First-principles data

Nb(110) on a HfSiO₄(100) (zircon structure) substrate / r²SCAN+rVV10 / interlayer distance at the interface 1.84 angstrom
Pd(001) on La2SiO5(−101) (X1 oxyorthosilicate structure) / r²SCAN+rVV10 / interlayer distance at the interface 1.70 angstrom